{"formula": "dicobalt germanide", "sg": "P-62m, No. 189", "xc": "r²SCAN-L", "magnetization M [Bohr magnetons per atom]": 0.72}
{"formula": "ThTa2O7", "sg": "C2/m", "xc": "r2SCAN", "magnetization M [Bohr magnetons per atom]": 0.00}
{"formula": "MnNi4Al2Ge", "sg": "R-3m, No. 166", "xc": "r2SCAN", "magnetization M [Bohr magnetons per atom]": 0.00}
{"formula": "Ca9FeO10", "sg": "C2/m, No. 12", "xc": "HSE06", "magnetization M [Bohr magnetons per atom]": 0.20}